First-principles data

CuTcO₄Br in P1̄, No. 2 / r2SCAN shifted to the HSE06 gap / calculated onset above band gap 0.10 eV / onset of direct absorption at 10 per μm 2.09 eV / efficiency of an ideal solar cell 0.5 μm thick by direct absorption 19.9 %
barium lead niobium oxide (BaPbNb₂O₆) in Fm3̄m, No. 225, 7.5 GPa / HSE06 hybrid DFT (remark: without LO-TO splitting) / highest zone-center phonon 763 cm-1